First-principles data

CaHf₂Zr₃N₆ (C2/m) by r2SCAN → visible light transmittance of a 10 nm film 77 %, hyperbolic bandwidth 0.00 eV, mean interband ε″ (800–2500 nm) 27
Ca4AgAuO6 (C2/m), 1 + 1 superlattice by SevenNet-l3i5 (machine-learned potential) → bulk modulus B 80 GPa
SrHg2O2Cl2 (P21/c), N on O's site, site 4e at 0.33 0.08 1.0 by HSE06 → charge-state transition level (3+/2+) referenced to the VBM 0.45 eV, charge-state transition level (3+/2+) under the CBM 2.63 eV, charge-state transition level (0/−) referenced to the VBM 1.78 eV, charge-state transition level (0/−) under the CBM 1.30 eV
Mg₂NiSn₂ (C2/m) by r2SCAN → second-order elastic constant C44 3.2 GPa, second-order elastic constant C55 37.6 GPa, second-order elastic constant C66 20.6 GPa, second-order elastic constant C15 -0.7 GPa, second-order elastic constant C25 3.6 GPa, second-order elastic constant C35 -11.9 GPa
Sc₆Ru₅Ge (Immm) by r2SCAN → avg. Bader charge (Sc) 1.49 e, avg. Bader charge (Ru) -1.53 e, avg. Bader charge (Ge) -1.29 e
rutile germanium dioxide (P4₂/mnm) by r2SCAN → heat of formation -1.81 eV/atom [expt.: formation enthalpy -580.2 kJ/mol (crII, 298.15 K)]
Th6Mn23-type Lu6Fe23 (Fm-3m) by r2SCAN → net magnetic moment μ 1.87 μ_B/atom
KMg₄Sb₃ (R3̄m) by HSE06 → a 4.728 angstrom, lattice parameter c 37.89 angstrom, D_calc 3.406 g/cm³, ⟨dNN⟩ 2.900 angstrom
CuC10N2H6I4Br2 (P-1) by r2SCAN+rVV10 → hole effective density of states (Nv) at 300 K 3.7e+20 per cm³, ΔE to next VB (same spin) 0.19 eV, energy separation between the spin-up and spin-down valence-band maxima 0.21 eV
a-Si–B–O–N (28.3 at.% Si, 7.5 at.% B, 57.2 at.% O and 7.1 at.% N) by r2SCAN+rVV10 (remark: a learned potential made the glass) → material density 2.224 g/cm³, elastic modulus 67.2 GPa, mean cation coordination number 3.77, average bond length 1.596 angstrom, ΔE_form -2.63 eV/atom
Na₃FeRh₂O₆ (C2/m) by r2SCAN+U → energy above the ground-state hull 0.0 meV atom⁻¹, D_calc 5.53 g/cm³
Rb2VCl3F (Immm), +1.6% uniaxial strain along [001] by r2SCAN (remark: not the ground state; without LO-TO splitting) → highest phonon wavenumber at q = 0 (without LO–TO splitting) 367 cm⁻¹